{"compound": "Sn5SbTe4", "space_group": "R-3m", "method": "r2SCAN+rVV10", "energy width of the hyperbolic regime [eV]": 0.00, "C*": 5, "lightness index L*": 88.5, "red–green coordinate a*": 4, "colour coordinate b*": -2, "minimum ħω_p over polarizations [eV]": 3.61}
{"compound": "RbAgPtCl₆", "space_group": "P312, No. 149", "method": "r2SCAN+rVV10 shifted to the HSE06 gap", "calculated offset of the absorption onset above the band gap [eV]": 0.06, "absorption threshold for vertical transitions at α = 10 μm⁻¹ [eV]": 2.83, "linear absorption coefficient (direct transitions, 589 nm) [per μm]": 0.00, "photovoltaic efficiency limit of a 0.5 μm film from direct optical transitions [%]": 5.1}